First-principles data

compound	space group	method	magnetic moment [μB/formula unit]
TlRbS	P4/nmm, #129	r2SCAN+rVV10	0.00
ScCe2LiS5	Cmc21, #36	r²SCAN	2.00